Calculated properties

r2SCAN+rVV10 run on MnGeSe₃ (space group P2₁/m) (remark: without LO-TO splitting) finished: top optical phonon = 260 cm⁻¹
SevenNet-0 (machine-learned potential) run on SrPt₃Si₂ (space group P6₃/mmc) (remark: without LO-TO splitting) finished: top optical phonon = 290 cm⁻¹
DFT (PBEsol) run on Ni₂HfAs₂ (space group P3̄m1) (remark: without LO-TO splitting) finished: top optical phonon = 293 cm⁻¹
DFT (PBEsol) run on Mg₂PtSn (space group P4/mmm) (remark: without LO-TO splitting) finished: top optical phonon = 275 cm⁻¹